Within r2SCAN, Ho₂O₂(SO₄) (holmium oxysulfate) [C2/c] is found to have a m*_DOS (electrons) of 1.2 m0, a N_C (300 K) of 3.3e+19 cm^-3, an energy offset of the second conduction band from the first of 0.37 eV, an effective hole mass of 2.3 m0, a valence band DOS mass of 12 m0 and an effective valence band density of states (300 K) of 1.1e+21 cm^-3. Within r2SCAN, ZnAl₂Se₄ (zinc aluminum selenide) [P-42m] is found to have a m*_DOS (electrons) of 0.21 m0, a N_C (300 K) of 2.5e+18 cm^-3, an energy offset of the second conduction band from the first of 0.28 eV, an effective hole mass of 0.90 m0, a valence band DOS mass of 5.0 m0 and an effective valence band density of states (300 K) of 2.8e+20 cm^-3. Li₂Mg₃PaSe₆ [C2/m] was studied in r2SCAN, where its m*_DOS (electrons) equals 6.3 m0, its N_C (300 K) equals 3.9e+20 cm^-3, its energy separation to the next conduction band of the same spin equals 0.00 eV, its valence band DOS mass equals 21 m0, its effective valence band density of states (300 K) equals 2.4e+21 cm^-3 and its ΔE to next VB (same spin) equals 1.60 eV. Li₂AgPO₄ [I-42m] was studied in r2SCAN, where its m*_DOS (electrons) equals 0.48 m0, its N_C (300 K) equals 8.4e+18 cm^-3, its energy offset of the second conduction band from the first equals 3.56 eV, its effective hole mass equals 1.7 m0, its valence band DOS mass equals 6.3 m0 and its effective valence band density of states (300 K) equals 3.9e+20 cm^-3. Within r2SCAN+rVV10, KTlAl₂Cl₈ [R-3] is found to have a m*_DOS (electrons) of 9.8 m0, a N_C (300 K) of 7.7e+20 cm^-3, an energy offset of the second conduction band from the first of 0.27 eV, an effective hole mass of 7.8 m0, a valence band DOS mass of 15 m0 and an effective valence band density of states (300 K) of 1.5e+21 cm^-3. C10H14GeN6O4 [C2/c] was studied in r2SCAN+rVV10, where its m*_DOS (electrons) equals 5.7 m0, its N_C (300 K) equals 3.4e+20 cm^-3, its energy offset of the second conduction band from the first equals 0.07 eV, its effective hole mass equals 7.2 m0, its valence band DOS mass equals 9.5 m0 and its effective valence band density of states (300 K) equals 7.3e+20 cm^-3. Within r2SCAN, Tb₂OSeF₂ [P6₃/m] is found to have a m*_DOS (electrons) of 2.7 m0, a N_C (300 K) of 1.1e+20 cm^-3, an energy offset of the second conduction band from the first of 0.02 eV, an effective hole mass of 1.5 m0, a valence band DOS mass of 5.1 m0 and an effective valence band density of states (300 K) of 2.9e+20 cm^-3. Rb₂KMnO₄ [Imm2] was studied in r2SCAN+U, where its m*_DOS (electrons) equals 8.7 m0, its N_C (300 K) equals 6.5e+20 cm^-3, its energy separation to the next conduction band of the same spin equals 0.12 eV, its ΔE from CBM to opposite-spin CBM equals 0.27 eV, its effective hole mass equals 4.1 m0 and its valence band DOS mass equals 2.5 m0. Na2Rh2GeO6 [C2/m] was studied in r2SCAN, where its m*_DOS (electrons) equals 4.6 m0, its N_C (300 K) equals 2.5e+20 cm^-3, its energy offset of the second conduction band from the first equals 0.33 eV, its effective hole mass equals 6.1 m0, its valence band DOS mass equals 8.5 m0 and its effective valence band density of states (300 K) equals 6.2e+20 cm^-3. sinoite (disilicon dinitride oxide) was studied in r2SCAN, where its m*_DOS (electrons) equals 0.46 m0, its N_C (300 K) equals 7.9e+18 cm^-3, its energy offset of the second conduction band from the first equals 1.33 eV, its effective hole mass equals 2.9 m0, its valence band DOS mass equals 2.9 m0 and its effective valence band density of states (300 K) equals 1.3e+20 cm^-3. PbMgCdCl₆ [P-31c] was studied in r2SCAN+rVV10, where its m*_DOS (electrons) equals 3.1 m0, its N_C (300 K) equals 1.4e+20 cm^-3, its energy offset of the second conduction band from the first equals 0.00 eV, its effective hole mass equals 1.2 m0, its valence band DOS mass equals 2.0 m0 and its effective valence band density of states (300 K) equals 6.9e+19 cm^-3. Within r2SCAN, Cs₂AlF₅ (dicesium pentafluoroaluminate) [Pmn2₁] is found to have a m*_DOS (electrons) of 0.53 m0, a N_C (300 K) of 9.7e+18 cm^-3, an energy offset of the second conduction band from the first of 0.85 eV, a valence band DOS mass of 21 m0, an effective valence band density of states (300 K) of 2.5e+21 cm^-3 and a splitting of the top two valence bands of 0.00 eV. Within r2SCAN, PbHgF₆ [R-3] is found to have a m*_DOS (electrons) of 0.52 m0, a N_C (300 K) of 9.4e+18 cm^-3, an energy offset of the second conduction band from the first of 4.32 eV, an effective hole mass of 2.3 m0, a valence band DOS mass of 11 m0 and an effective valence band density of states (300 K) of 9.3e+20 cm^-3. Within r2SCAN+rVV10, C₃H₁₀Br₃NSn [P2₁] is found to have a m*_DOS (electrons) of 1.7 m0, a N_C (300 K) of 5.5e+19 cm^-3, an energy offset of the second conduction band from the first of 0.01 eV, an effective hole mass of 0.65 m0, a valence band DOS mass of 0.65 m0 and an effective valence band density of states (300 K) of 1.3e+19 cm^-3. Within r2SCAN+rVV10, Sr₅As₂OSe [Cmc2₁] is found to have a m*_DOS (electrons) of 0.30 m0, a N_C (300 K) of 4.2e+18 cm^-3, an energy offset of the second conduction band from the first of 0.16 eV, an effective hole mass of 0.46 m0, a valence band DOS mass of 0.96 m0 and an effective valence band density of states (300 K) of 2.4e+19 cm^-3. Within r2SCAN, BiScTeO₆ [P-31c] is found to have a m*_DOS (electrons) of 0.56 m0, a N_C (300 K) of 1e+19 cm^-3, an energy offset of the second conduction band from the first of 0.85 eV, an effective hole mass of 0.65 m0, a valence band DOS mass of 0.63 m0 and an effective valence band density of states (300 K) of 1.3e+19 cm^-3.